Calculations on In5P3As2 (R3m) with PBEsol yield a lowest zone-center optical phonon frequency (negative if imaginary) of 32.72 cm-1, an average lattice thermal conductivity at 300 K of 25.21 W/m-K, an in-plane (⊥ c) lattice thermal conductivity at 300 K of 25.79 W/m-K and a lattice thermal conductivity (κ_xx + κ_yy + κ_zz)/3 at 300 K with one isotope per element of 25.29 W/m-K.
Calculations on Rb2InBiI6 (R3) with PET-OMAD-S (machine-learned potential) yield a lowest zone-center optical phonon frequency (negative if imaginary) of 23.22 cm-1.
Calculations on Zr2Au3 (P4/nmm) with PBEsol yield a lowest zone-center optical phonon frequency (negative if imaginary) of 44.60 cm-1.
With r2SCAN, we obtain for RuAl2 (I4/mmm) (-1.5% uniaxial deformation along [110]) a lowest zone-center optical phonon frequency (negative if imaginary) of 259.6 cm-1.
Calculations on HfFe5 (F-43m) (+3.6% uniaxial deformation along [110]) with PET-OMat-S (machine-learned potential) yield a lowest zone-center optical phonon frequency (negative if imaginary) of 127.7 cm-1.
With HSE06, we obtain for Sc6SbAs2Se3 (C2/m) a lowest zone-center optical phonon frequency (negative if imaginary) of 76.27 cm-1.
With r2SCAN, we obtain for CsAgPo (P4/nmm) (+3% biaxial strain in (001), no Poisson relaxation) a lowest zone-center optical phonon frequency (negative if imaginary) of 23.13 cm-1.
With PET-OMat-S (machine-learned potential), we obtain for LaZrGe (P4/nmm) a lowest zone-center optical phonon frequency (negative if imaginary) of 70.19 cm-1.